Within PBEsol+DMFT, the (100) facet of nickel monotelluride (NiTe) [I4/m] (4.5 Å film) is found to have a Sommerfeld parameter γ of 6.742 mJ/(mol K²).
Within PBEsol+DMFT, NbMnRuGa [F-43m] (-3% biaxial strain in the (001) plane) is found to have a Sommerfeld parameter γ of 23.048 mJ/(mol K²).
Within PBEsol+DMFT, Pd5GeP [P4/mmm] is found to have a Sommerfeld parameter γ of 7.042 mJ/(mol K²).
YMg14Zr [Pm] was studied in r²SCAN, where its formation energy relative to the convex hull equals 34 meV per atom, its cohesive energy (E_coh) equals 2.10 eV/atom, its N(E_F) equals 0.40 per eV per atom, its Sommerfeld parameter γ from the bare DOS at E_F equals 15.2 mJ/(mol K²) and its ρ_calc equals 2.32 g cm⁻³.
Co73Fe13Nb14 metallic glass was studied in r²SCAN (remark: a learned potential made the glass), where its vibrational entropy at 300 K equals 3.64 k_B per atom and its vibrational zero-point energy equals 35.5 meV per atom.
Within r²SCAN, CdBeO2 [Pna21] is found to have a constant-volume heat capacity at 50 K of 13.2 J/(mol K), a constant-volume heat capacity at 100 K of 26.4 J/(mol K), a constant-volume heat capacity at 200 K of 51.6 J/(mol K), a constant-volume heat capacity at 298 K of 69.6 J/(mol K), a constant-volume heat capacity at 600 K of 90.0 J/(mol K) and a constant-volume heat capacity at 1000 K of 96.0 J/(mol K).
Zr6Os7Ga16 [Fm-3m] was studied in r²SCAN, where its formation energy relative to the convex hull equals 103 meV per atom, its cohesive energy (E_coh) equals 5.10 eV/atom, its N(E_F) equals 0.41 per eV per atom, its Sommerfeld parameter γ from the bare DOS at E_F equals 27.8 mJ/(mol K²), its ρ_calc equals 10.54 g cm⁻³ and its SOC-corrected formation energy equals -0.391 eV/atom.
In the lab, unstrained Nb3Sn (Pm-3n) shows a Sommerfeld coefficient of 54 mJ/(mol K²) (0 K, sintered powder, in 52 kG field). Within PBEsol+DMFT, A15 niobium stannide (Nb3Sn) [Pm-3n] (+0.8% uniaxial strain along [001]) is found to have a Sommerfeld parameter γ of 17.232 mJ/(mol K²).
SiSe [Cmc21] was studied in r²SCAN+D4, harmonic, at constant volume, where its harmonic heat capacity C_V at 298 K (r2SCAN) equals 43.0 J/(mol K).
Ba2MgIn3Sn4 [P-4m2] was studied in r²SCAN, where its formation energy relative to the convex hull equals 33 meV per atom, its cohesive energy (E_coh) equals 3.06 eV/atom, its N(E_F) equals 0.28 per eV per atom, its Sommerfeld parameter γ from the bare DOS at E_F equals 6.6 mJ/(mol K²), its ρ_calc equals 5.95 g cm⁻³ and its SOC-corrected formation energy equals -0.463 eV/atom.
Y4ScRu5 [P4/mmm] was studied in r²SCAN, where its formation energy relative to the convex hull equals 46 meV per atom, its cohesive energy (E_coh) equals 5.52 eV/atom, its N(E_F) equals 0.69 per eV per atom, its Sommerfeld parameter γ from the bare DOS at E_F equals 16.2 mJ/(mol K²) and its ρ_calc equals 7.98 g cm⁻³.
ZrAl [R-3m] (temperature: 1200) was studied in PET-OMAD, anharmonic (SCPH), on a structure that the potential relaxed and DFT didn't, where its vibrational entropy at 1200 K from SCPH with a machine-learning potential equals 123.0 J/(mol K), its dynamical stabilization temperature (SCPH, machine-learned potential) equals 0.0 K and its anharmonicity measure σ^A at 1200 K without zero-point motion (SCPH, machine-learned potential) equals 0.27.
Ba5(PO4)3Br [P63/m] was studied in r²SCAN, where its constant-volume heat capacity at 50 K equals 122 J/(mol K), its constant-volume heat capacity at 100 K equals 231 J/(mol K), its constant-volume heat capacity at 200 K equals 328 J/(mol K), its constant-volume heat capacity at 298 K equals 386 J/(mol K), its constant-volume heat capacity at 600 K equals 470 J/(mol K) and its constant-volume heat capacity at 1000 K equals 502 J/(mol K).
Ti5Al [Cmmm] was studied in r²SCAN, where its formation energy relative to the convex hull equals 38 meV per atom, its cohesive energy (E_coh) equals 4.66 eV/atom, its N(E_F) equals 0.80 per eV per atom, its Sommerfeld parameter γ from the bare DOS at E_F equals 11.28 mJ/(mol K²) and its ρ_calc equals 4.34 g cm⁻³.
Within r²SCAN+rVV10, NaEu2Se3 [Immm] is found to have a formation energy relative to the convex hull of 0.0 meV per atom, a cohesive energy (E_coh) of 4.35 eV/atom, a N(E_F) of 1.16 per eV per atom, a Sommerfeld parameter γ from the bare DOS at E_F of 16.44 mJ/(mol K²) and a ρ_calc of 5.78 g cm⁻³.
Within r²SCAN, Ti4NbN [C2/c] is found to have a formation energy relative to the convex hull of 60 meV per atom, a cohesive energy (E_coh) of 5.66 eV/atom, a N(E_F) of 0.74 per eV per atom, a Sommerfeld parameter γ from the bare DOS at E_F of 10.44 mJ/(mol K²) and a ρ_calc of 5.42 g cm⁻³.
Ni3C [R-3c] was studied in PBEsol+DMFT, where its Sommerfeld parameter γ equals 8.272 mJ/(mol K²).
Within r²SCAN, LaCuAu [P-6m2] is found to have a formation energy relative to the convex hull of 5 meV per atom, a cohesive energy (E_coh) of 4.35 eV/atom, a N(E_F) of 0.60 per eV per atom, a Sommerfeld parameter γ from the bare DOS at E_F of 4.23 mJ/(mol K²), a ρ_calc of 9.79 g cm⁻³ and a SOC-corrected formation energy of -0.620 eV/atom.
Mg2VO3 [P-3m1] was studied in r²SCAN+U, where its lattice vibrational entropy at 50 K equals 1.2 J/(mol K), its lattice vibrational entropy at 100 K equals 10.2 J/(mol K), its lattice vibrational entropy at 200 K equals 47.4 J/(mol K), its lattice vibrational entropy at 298 K equals 87.0 J/(mol K), its lattice vibrational entropy at 600 K equals 176.4 J/(mol K) and its lattice vibrational entropy at 1000 K equals 249.0 J/(mol K).
Mg6Ir5Cu [Cmmm] was studied in r²SCAN, where its formation energy relative to the convex hull equals 72 meV per atom, its cohesive energy (E_coh) equals 4.44 eV/atom, its N(E_F) equals 0.47 per eV per atom, its Sommerfeld parameter γ from the bare DOS at E_F equals 13.3 mJ/(mol K²), its ρ_calc equals 10.97 g cm⁻³ and its SOC-corrected formation energy equals -0.271 eV/atom.
Sc4CP [C2/c] was studied in r²SCAN, where its formation energy relative to the convex hull equals 90 meV per atom, its cohesive energy (E_coh) equals 5.32 eV/atom, its N(E_F) equals 0.56 per eV per atom, its Sommerfeld parameter γ from the bare DOS at E_F equals 7.92 mJ/(mol K²) and its ρ_calc equals 3.16 g cm⁻³.
HfFe4Zr [F-43m] (-1% uniaxial strain along [001]) was studied in PBEsol+DMFT, where its Sommerfeld parameter γ equals 53.004 mJ/(mol K²).
Zr8N5 [P-4m2] was studied in r²SCAN, where its formation energy relative to the convex hull equals 31 meV per atom, its cohesive energy (E_coh) equals 6.87 eV/atom, its N(E_F) equals 0.44 per eV per atom, its Sommerfeld parameter γ from the bare DOS at E_F equals 13.5 mJ/(mol K²) and its ρ_calc equals 6.82 g cm⁻³.
Within r²SCAN, FeCoZn [I4mm] is found to have a formation energy relative to the convex hull of 118 meV per atom, a cohesive energy (E_coh) of 3.66 eV/atom, a N(E_F) of 0.72 per eV per atom, a Sommerfeld parameter γ from the bare DOS at E_F of 5.07 mJ/(mol K²) and a ρ_calc of 8.25 g cm⁻³.